When Pb4OF6 in P-43m (ion: F, by: vacancy, directions: 3) is calculated with r2SCAN (on a learned potential's structures, which DFT didn't relax again where its forces were small, with any size correction from that potential's own relaxations), the migration barrier Em for 3D F diffusion by the vacancy mechanism is 0.38 eV.